Calculated properties

Formula; Space group; Theory; Result; expt.
LiMnO2; P21/c, No. 14; r2SCAN meta-GGA; "calculated density 4.41 g/cm³; E_hull (compound itself excluded from the hull) -37 meV atom⁻¹; cohesive energy Ec 4.83 eV per atom"; LiMnO2 (orthorhombic, Pmmn): density 4.2 g/cm³
Ba2AcNbO6; P21/c, No. 14; HSE06 with spin-orbit coupling; difference between the minimum direct gap and the fundamental gap (HSE06+SOC) 0.05 eV; -